DFT results

Formula	Symmetry	System	Functional	Result
Co₃Pt₂	P-3m1, trigonal	-1.5% equibiaxial strain in (0001)	PBEsol+DMFT	largest persistent d-electron local moment in the paramagnet 1.217 μB; largest instantaneous d-shell magnetic moment 1.762 μB; quasi-particle mass in units of the bare band mass 2.472
double perovskite Ca₂CoTeO₆	-	-	PBEsol+DMFT	largest persistent d-electron local moment in the paramagnet 2.858 μB; largest instantaneous d-shell magnetic moment 2.884 μB
MgTl₂MnF₆	Fm-3m, cubic	substitutional O on the F site, site fraction 1/18	PBEsol+DMFT	largest persistent d-electron local moment in the paramagnet 4.913 μB; largest instantaneous d-shell magnetic moment 4.922 μB
ZrVS₄	Pc, monoclinic	substitutional Bi on the S site (site 3 of 4), site fraction 1/16	PBEsol+DMFT	largest persistent d-electron local moment in the paramagnet 2.036 μB; largest instantaneous d-shell magnetic moment 2.442 μB